{"formula": "PdGeF8", "sg": "C2/c, #15", "xc": "r²SCAN", "decomposition energy per F2 released [eV per molecule]": 1.87, "first-step weight loss due to F2 release [%]": 11.5}